CsH<sub>2</sub>Te (Cmcm, No. 63); r2SCAN+rVV10; daylight through a 10 nm film: 82 %; width of hyperbolic range: 1.38 eV; mean interband ε2 from 800 to 2500 nm: 0.00
NpAc<sub>2</sub>O<sub>6</sub> (Pnnm, No. 58); r2SCAN+U; energy above hull: 4 meV/atom; density: 7.22 g/cm³
AuAg<sub>3</sub>SeS (I2<sub>1</sub>3, No. 199), Au on the Ag site, 12b position, fractional coordinates 0.86, 0, 0.25, optimal growth conditions for forming the defect; r2SCAN with HSE06 band edges; formation energy with Fermi level in mid gap: 0.44 eV
1T-hafnium diselenide (P-3m1, No. 164), -1.6% uniaxial strain parallel to [1-100]; DFT (LDA); lowest optical phonon at the zone centre (negative if imaginary): 104.3 cm⁻¹